Computed values

Calculations on Ca₂HSb (P4/nmm) with DFT (PBEsol) yield a conventional cell volume of 176.9 Å³ and a number of atoms in the cell of 8.

Calculations on AgAu₇CuSn₂ (Cm) with HSE06 hybrid DFT yield a conventional cell volume (22 atoms) of 412.8 Å³ and a volume per atom of 18.77 Å³.

With r2SCAN meta-GGA, we obtain for sinhalite (AlBMgO₄) a cell volume of 241.4 Å³, a number of formula units Z of 4 and a volume per atom of 8.620 Å³.

Calculations on NiPdSiSr (P3̄m1) with SOGGA yield a conventional cell volume of 153.5 Å³, a number of atoms in the cell of 8 and a volume per atom of 19.18 Å³.

Calculations on C₁₅H₁₃Cl₂N₅Zn (C2/c) with r²SCAN+rVV10 yield a conventional cell volume (144 atoms) of 1513 Å³ and a volume per atom of 10.51 Å³.

With rev-vdW-DF2, we obtain for S₄SnTi (P6̄m2) a volume of the conventional unit cell (Z = 1) of 124.4 Å³ and a volume per atom of 20.74 Å³.

Calculations on In₃Se (C2/m) with SevenNet-l3i5 (machine-learned potential) (remark: doubtful: it relaxed to a cell whose proportions differ from the given one's by over 8%) yield a unit cell volume of 223.2 Å³, a number of formula units Z of 2 and a volume per atom of 27.90 Å³.

With Stillinger-Weber (force field), we obtain for Cd₄SeTe₄Zn (R3m) a unit-cell volume (hexagonal axes) of 944.2 Å³ and a number of atoms in the cell of 30.

Calculations on CN₂NbTa₂ (Amm2) with DFT (PBE) yield a cell volume V (12 atoms) of 141.3 Å³ and a volume per atom of 11.77 Å³.

Calculations on Cd₂Mn₃O₈ (C2/m) with DFT (PBEsol) (remark: not the ground state) yield a unit cell volume of 288.5 Å³ and a number of atoms in the cell of 26.

With r2SCAN meta-GGA, we obtain for BaC₂HgO₆ (P2₁/c) a unit-cell volume of 315.0 Å³ and a number of formula units Z of 2.

Calculations on CsInMo₂O₈ (P3̄m1) with DFT (PBEsol) yield a cell volume V (12 atoms) of 241.0 Å³.

Calculations on Ge₅K₂₀NaO₄ (F4̄3m) with r2SCAN meta-GGA yield a cell volume V (120 atoms) of 4928 Å³.

With r2SCAN meta-GGA, we obtain for As₂BeGe (P4₁2₁2) a cell volume of 333.8 Å³, a number of formula units Z of 4 and a volume per atom of 20.86 Å³.

Calculations on K4HClBr2 (P2/m) with DFT (PBEsol) yield a volume of the conventional unit cell (Z = 1) of 246.4 Å³.

With r²SCAN+rVV10, we obtain for F₂I₂Sn (R3) a cell volume V (hexagonal axes) of 1324 Å³ and a number of formula units Z of 9.

With PET-OMat-S (machine-learned potential), we obtain for ScZn2 (P63/mmc) a conventional cell volume (Z = 4) of 205.0 Å³.

With DFT-LDA, we obtain for Cl₆K₂Te (Fm3̄m) a unit cell volume (36 atoms) of 926.7 Å³.

With AM05, we obtain for GeHfO₈Sn₂ (Cm) a cell volume of 321.9 Å³ and a number of formula units Z of 2.

With r²SCAN+rVV10, we obtain for B₃CsO₅ (P2₁2₁2₁) a unit cell volume (36 atoms) of 469.8 Å³ and a volume per atom of 13.05 Å³.

Calculations on As₂Ca₂OSr₂ (I4/mmm) with r²SCAN+rVV10 yield a unit-cell volume of 339.8 Å³ and a number of atoms in the cell of 14.

With WC, we obtain for CNNaS (R3m) a cell volume V (hexagonal axes) of 237.0 Å³ and a number of atoms in the cell of 12.

Calculations on SZn (R3̄m) with PET-OMat-S+D3(BJ) (machine-learned potential) yield a conventional cell volume (hexagonal axes, Z = 6) of 237.8 Å³.

With N12, we obtain for AuIn₂Sn (Pm) a unit cell volume (Z = 1) of 97.38 Å³ and a volume per atom of 24.35 Å³.

Calculations on Cr₃H₂O₈Os (C2/m) with r2SCAN meta-GGA yield a conventional cell volume (Z = 2) of 251.2 Å³ and a volume per atom of 8.970 Å³.

Calculations on MoTa₂Ti (Fm3̄m) with rMS-RPBEl yield a unit-cell volume of 269.8 Å³ and a number of atoms in the cell of 16.

With PET-OMat-S (machine-learned potential), we obtain for CrPt3 (Pmmn) (remark: not the ground state) a unit cell volume of 119.5 Å³ and a number of formula units Z of 2.

Calculations on GeF4 (C2/c) with HSE06+D3 yield a cell volume of 313.5 Å³, a number of atoms in the cell of 20 and a volume per atom of 15.68 Å³.

Calculations on Au₂RuTi (P4/mmm) with HSE06 hybrid DFT yield a volume of the conventional unit cell of 62.05 Å³ and a number of atoms in the cell of 4.

With r2SCAN meta-GGA, we obtain for Ag₈Se₆Sn (Pmn2₁) a unit cell volume of 696.9 Å³ and a number of formula units Z of 2.

With PET-OMAD-S (machine-learned potential), we obtain for N₂Re₃S₃ (P6̄2m) a volume of the unit cell of 99.02 Å³ and a number of atoms in the cell of 8.

With DFT-LDA, we obtain for β-ZrSi (Cmcm) a cell volume V of 135.3 Å³ and a number of atoms in the cell of 8.